DFT results

r²SCAN+U, harmonic run on rutile (TiO2) finished: zero-point energy by r2SCAN+U = 70.9 meV per atom, vibrational entropy at 298 K by r2SCAN+U = 51.3 J/(mol K); vs experiment: standard entropy 12.01 cal/(mol K) (rutile, 298 K)